At the DFT-r2SCAN level, Sr2NbWN5 [Cmc21] (600 K) shows a phonon frequency below which 50% of the heat is carried for a grain size of 100 nm of 75 1/cm and a phonon frequency below which 90% of the heat is carried for a grain size of 100 nm of 287 1/cm.

According to r2SCAN+rVV10, Ag2BeSnSe4 [I-42m] (300 K) has a phonon frequency below which 50% of the heat is carried for a grain size of 100 nm of 47 1/cm and a phonon frequency below which 90% of the heat is carried for a grain size of 100 nm of 86 1/cm.

According to DFT-r2SCAN, CaZnO2 [Pna21] (at 300 K) has a phonon frequency below which 50% of the heat is carried for a grain size of 100 nm of 93 1/cm and a phonon frequency below which 90% of the heat is carried for a grain size of 100 nm of 201 1/cm.

At the r2SCAN+U level, MgMn3O7 [R-3] (600 K) shows a phonon frequency below which 50% of the heat is carried for a grain size of 100 nm of 93 1/cm and a phonon frequency below which 90% of the heat is carried for a grain size of 100 nm of 245 1/cm.

At the DFT-r2SCAN level, Mg6ZrO8 [Fm-3m] (at 600 K) shows a phonon frequency below which 50% of the heat is carried for a grain size of 100 nm of 109 1/cm and a phonon frequency below which 90% of the heat is carried for a grain size of 100 nm of 299 1/cm.

At the r2SCAN+rVV10 level, BaZnGeSe4 [Ama2] (300 K) shows a phonon frequency below which 50% of the heat is carried for a grain size of 100 nm of 38 1/cm and a phonon frequency below which 90% of the heat is carried for a grain size of 100 nm of 108 1/cm.

At the DFT-r2SCAN level, K2Al2Sb2O7 [P-3m1] (at 300 K) shows a phonon frequency below which 50% of the heat is carried for a grain size of 100 nm of 64 1/cm.

According to r2SCAN+U, Ho2NiB4O10 [P21/c] (300 K) has a phonon frequency below which 50% of the heat is carried for a grain size of 100 nm of 88 1/cm and a phonon frequency below which 90% of the heat is carried for a grain size of 100 nm of 438 1/cm.

According to DFT-r2SCAN, Ba3AgSbO6 [R-3c] (300 K) has a phonon frequency below which 50% of the heat is carried for a grain size of 100 nm of 63 1/cm and a phonon frequency below which 90% of the heat is carried for a grain size of 100 nm of 270 1/cm.

At the r2SCAN+U level, InAlCrF6 [C2] (at 300 K) shows a phonon frequency below which 50% of the heat is carried for a grain size of 100 nm of 58 1/cm and a phonon frequency below which 90% of the heat is carried for a grain size of 100 nm of 392 1/cm.

At the r2SCAN+rVV10 level, KPt2Se3 [R-3m] (300 K) shows a phonon frequency below which 50% of the heat is carried for a grain size of 100 nm of 39 1/cm and a phonon frequency below which 90% of the heat is carried for a grain size of 100 nm of 126 1/cm.

At the r2SCAN+U level, Mg2V3O8 [C2/m] (600 K) shows a phonon frequency below which 50% of the heat is carried for a grain size of 100 nm of 96 1/cm and a phonon frequency below which 90% of the heat is carried for a grain size of 100 nm of 301 1/cm.

According to DFT-r2SCAN, Cu2CdGeTeS3 [Cm] (300 K) has a phonon frequency below which 50% of the heat is carried for a grain size of 100 nm of 40 1/cm and a phonon frequency below which 90% of the heat is carried for a grain size of 100 nm of 81 1/cm.

At the DFT-r2SCAN level, Zn5Se4S [P3m1] (at 300 K) shows a phonon frequency below which 50% of the heat is carried for a grain size of 100 nm of 63 1/cm and a phonon frequency below which 90% of the heat is carried for a grain size of 100 nm of 117 1/cm.

According to DFT-r2SCAN, johachidolite CaAlB3O7 (300 K) has a phonon frequency below which 50% of the heat is carried for a grain size of 100 nm of 187 1/cm and a phonon frequency below which 90% of the heat is carried for a grain size of 100 nm of 555 1/cm.

At the DFT-r2SCAN level, Ca3Al3N5 [P-1] (600 K) shows a phonon frequency below which 50% of the heat is carried for a grain size of 100 nm of 88 1/cm and a phonon frequency below which 90% of the heat is carried for a grain size of 100 nm of 451 1/cm.

At the DFT-r2SCAN level, Ca9Sn3N2 [P-3m1] (600 K) shows a phonon frequency below which 50% of the heat is carried for a grain size of 100 nm of 56 1/cm and a phonon frequency below which 90% of the heat is carried for a grain size of 100 nm of 154 1/cm.

According to DFT-r2SCAN, Mn2GaCr3Se8 [R-3m] (300 K) has a phonon frequency below which 50% of the heat is carried for a grain size of 100 nm of 55 1/cm and a phonon frequency below which 90% of the heat is carried for a grain size of 100 nm of 139 1/cm.

According to DFT-r2SCAN, Ca4PtO6 [R-3c] (600 K) has a phonon frequency below which 50% of the heat is carried for a grain size of 100 nm of 82 1/cm and a phonon frequency below which 90% of the heat is carried for a grain size of 100 nm of 308 1/cm.

According to r2SCAN+rVV10, HgCd2S3 [Cmc21] (300 K) has a phonon frequency below which 50% of the heat is carried for a grain size of 100 nm of 48 1/cm and a phonon frequency below which 90% of the heat is carried for a grain size of 100 nm of 107 1/cm.

According to DFT-r2SCAN, α-disodium disilicate (300 K) has a phonon frequency below which 90% of the heat is carried for a grain size of 100 nm of 503 1/cm.

According to DFT-r2SCAN, SrHf4(PO4)6 [R-3] (at 300 K) has a phonon frequency below which 50% of the heat is carried for a grain size of 100 nm of 56 1/cm.

According to r2SCAN+rVV10, palladium(II) selenite (PdSeO3) [C2/m] (300 K) has a phonon frequency below which 50% of the heat is carried for a grain size of 100 nm of 61 1/cm and a phonon frequency below which 90% of the heat is carried for a grain size of 100 nm of 239 1/cm.